DFT results

Compound, Symmetry, Method, Remark, Result
AgPdSr2, #123, r2SCAN meta-GGA, -, unit cell volume (Z = 1) 110.5 Å³; volume per atom 27.63 Å³
V4GePN2, #187, HSE06 hybrid DFT, -, unit cell volume 88.18 Å³; number of formula units Z 1; volume per atom 11.02 Å³
Nb2CoIr, Pmn21, DFT (PBEsol), -, unit cell volume 119.4 Å³; number of formula units Z 2
Ni5PdFe2, #55, MACE-MPA-0 (machine-learned potential), -, unit cell volume 189.0 Å³; number of atoms in the cell 16
GaAlIn2Se4, #5, GAM, doubtful: it relaxed to a cell whose proportions differ from the given one's by over 8%, unit cell volume 526.2 Å³; number of formula units Z 2
Zn2Pr2I, #187, r2SCAN+rVV10, -, unit cell volume 136.0 Å³; number of formula units Z 1; volume per atom 27.20 Å³
TiLiNaF6, #149, DFT (PBEsol), -, unit cell volume 103.6 Å³; number of atoms in the cell 9
SnCaSe2, #141, r2SCAN+rVV10, -, unit cell volume 424.8 Å³; number of atoms in the cell 16
MoWCo2O8, #12, PBE+U, -, unit cell volume 664.8 Å³; number of formula units Z 4; volume per atom 13.85 Å³
InLi6Ba2, #164, r2SCAN+D4+SOC, -, unit cell volume 262.2 Å³; number of formula units Z 1; volume per atom 29.13 Å³
YLiSe2, #166, PET-OMat-S (machine-learned potential), -, "unit cell volume (hexagonal axes, 12 atoms) 279.2 Å³"
VTlF8, #38, r2SCAN meta-GGA, -, unit cell volume (20 atoms) 266.7 Å³
PtSi2, #58, r2SCAN meta-GGA, -, unit cell volume 95.94 Å³; number of formula units Z 2; volume per atom 15.99 Å³
Co6CaP4, #187, r2SCAN meta-GGA, -, unit cell volume 127.8 Å³; number of atoms in the cell 11
LaPd2GeSb, P4/nmm, r2SCAN meta-GGA, -, unit cell volume 211.0 Å³; number of formula units Z 2
natalyite (VNaSi2O6), -, r2SCAN+D3, -, unit cell volume 421.2 Å³; number of atoms in the cell 40; volume per atom 10.53 Å³